Computed values

When mercury thallium lead chloride (HgTl2PbCl4) in C2/m, No. 12 is calculated with PBEsol, the bulk modulus is 19 GPa.